First-principles data

Calculations on holes in delafossite LuAgO2 (R-3m) with r2SCAN + spin-orbit coupling yield a highest power factor over relaxation time (300 K) of 30 ×10¹⁰ W/(m K² s), a highest power factor over relaxation time (600 K) of 62 ×10¹⁰ W/(m K² s) and a highest power factor over relaxation time (900 K) of 79 ×10¹⁰ W/(m K² s).

With r2SCAN+U + spin-orbit coupling, we obtain for conduction-band electrons in AlWO4 (C2/m) a highest power factor over relaxation time (300 K) of 15 ×10¹⁰ W/(m K² s), a highest power factor over relaxation time (600 K) of 26 ×10¹⁰ W/(m K² s) and a highest power factor over relaxation time (900 K) of 31 ×10¹⁰ W/(m K² s).

Calculations on conduction-band electrons in Ag2BeGeSe4 (I-4) with HSE06 + spin-orbit coupling yield a highest power factor over relaxation time (with a coefficient of at least 100 microvolt per K, 300 K) of 1.6 ×10¹⁰ W/(m K² s) and a highest power factor over relaxation time (with a coefficient of at least 100 microvolt per K, 600 K) of 11 ×10¹⁰ W/(m K² s).

With HSE06 + spin-orbit coupling, we obtain for hole carriers in KLiYF5 (P21/c) (remark: The holes are so heavy that they may hop rather than move in bands, which the calculation assumes) a highest power factor over relaxation time (300 K) of 12 ×10¹⁰ W/(m K² s), a highest power factor over relaxation time (600 K) of 11 ×10¹⁰ W/(m K² s) and a highest power factor over relaxation time (900 K) of 9.4 ×10¹⁰ W/(m K² s).

With r2SCAN + spin-orbit coupling, we obtain for conduction-band electrons in Sr2GaTaO6 (I4/m) a highest power factor over relaxation time (300 K) of 11 ×10¹⁰ W/(m K² s), a highest power factor over relaxation time (600 K) of 30 ×10¹⁰ W/(m K² s) and a highest power factor over relaxation time (900 K) of 41 ×10¹⁰ W/(m K² s).

Calculations on hole carriers in BaCa2(AsO4)2 (R-3) with r2SCAN + spin-orbit coupling (remark: The holes are so heavy that they may hop rather than move in bands, which the calculation assumes) yield a highest power factor over relaxation time (300 K) of 14 ×10¹⁰ W/(m K² s), a highest power factor over relaxation time (600 K) of 14 ×10¹⁰ W/(m K² s) and a highest power factor over relaxation time (900 K) of 13 ×10¹⁰ W/(m K² s).

Calculations on electrons in CaB4O7 (Pmn21) with r2SCAN + spin-orbit coupling yield a highest power factor over relaxation time (300 K) of 6.2 ×10¹⁰ W/(m K² s), a highest power factor over relaxation time (600 K) of 14 ×10¹⁰ W/(m K² s) and a highest power factor over relaxation time (900 K) of 18 ×10¹⁰ W/(m K² s).

Calculations on conduction-band electrons in La2MoO6 (I41/acd) with r2SCAN + spin-orbit coupling yield a highest power factor over relaxation time (300 K) of 7.3 ×10¹⁰ W/(m K² s), a highest power factor over relaxation time (600 K) of 11 ×10¹⁰ W/(m K² s) and a highest power factor over relaxation time (900 K) of 14 ×10¹⁰ W/(m K² s).